First-principles data

- AlSbO4 [I-4]: MACE-MPA-0 (machine-learned potential) V/N 19.5 Å3/atom
- trigonal CoMgCaF6 [P-31c]: HSE06 calculated VBM–CBM gap 5.25 eV
- tetragonal Ga2In2Ba [I4/mmm]: r²SCAN ratio of absorption cross-section to particle volume for a small sphere suspended in water at wavelengths of 400 to 700 nm 13 μm²/μm³, ratio of absorption cross-section to particle volume for a small sphere suspended in water at wavelengths of 700 to 1350 nm 4.8 μm²/μm³
- Cu(BF4)F [P4/n]: HSE06, on the structure from r2SCAN+U+rVV10 high-frequency relative permittivity 2.14
- tetragonal Zn3Pt4MgY2 [P-4m2]: r²SCAN free-carrier plasma frequency 5.06 eV, Fermi velocity vF (rms) 6.46 ×10⁵ m/s, resistivity–mean free path product (ρλ) 12.9 ×10⁻¹⁶ Ω m², plasma frequency along the direction where it is lowest 4.90 eV, largest principal plasma frequency 5.13 eV, electrical resistivity times electron mean free path (ρ·λ) for transport along the best axis 11.9 ×10⁻¹⁶ Ω m²
- triclinic SrGe2O5 [P-1]: r²SCAN one-dimensional rms displacement of Sr atoms at 0 K 0.039 angstrom, one-dimensional rms displacement of Ge atoms at 0 K 0.034 angstrom, one-dimensional rms displacement of O atoms at 0 K 0.054 angstrom
- trigonal RhAgCs2H6 [P-3m1]: PBEsol V/N 17.5 Å3/atom
- CuAl2-type CuIn2, +1.5% shear strain between [001] and [100]: MACE-MPA-0 (machine-learned potential) lowest Γ-point phonon frequency excluding acoustic modes (imaginary reported as negative) 60.79 cm-1